At the r2SCAN level, the neutral P vacancy (site 2 of 3) in In2 P1 Sb1 in Pm (24-atom cell) shows a mean outward shift of the defect site's first shell of neighbours of -0.166 Å and a largest shift of a host atom of 0.898 Å.

According to optB88-vdW, the neutral Ca vacancy (site 2 of 2) in Bi1 Ca2 Sb1 in R3m (32-atom cell, from the pure elements) (remark: doubtful: it includes the strain energy of another functional's geometry) has a formation energy of 2.78 eV.

According to r2SCAN+rVV10, Ga2 Se2 Sr1 Te2 in Cccm (at 600 K) has a median free path (heat carriers) of 8.8 nm, a median speed (heat carriers) of 1.7 km/s and a median lifetime (heat carriers) of 4.9 ps.

At the LDA level, Ca3 Fe1 Nb2 O9 in P-3m1 (at 6 GPa) (remark: doubtful: the run may have ended in a false, metastable or unconverged electronic or spin state) shows a density of states within about 0.4 eV of the Fermi level of 0.199 states/eV per atom, a spin polarisation near the Fermi level of -41.38 % and a largest spin moment on one atom of 3.539 μB.

According to r2SCAN, Al4 Au3 Si1 Y2 in P-4m2 has a volume of 19.1 Å³/atom.

According to r2SCAN+rVV10, YN(100) covered by HfS3(001) has a work of separation of 0.58 J/m², a shortest distance across of 3.10 Å and an interface dipole of 1.11 eV.

According to r2SCAN, Pr3 Pt3 Sb4 in I-43d has a unscreened plasma energy of free electrons of 1.47 eV, a lowest plasmon of 14.07 eV, a sunlight absorbed by an opaque piece of 55 %, a daylight through a 10 nm film of 30 % and a mean interband ε2 from 800 to 2500 nm of 24.

At the PBE0 level, Zr-site Al adjacent to O-site C in baddeleyite (zirconium(IV) oxide) (remark: the host may rearrange around C_O(+4)) shows a binding energy (positive if they attract) (Al_Zr(-1) + C_O(+4) → Al_Zr–C_O(+3)) of 3.20 eV.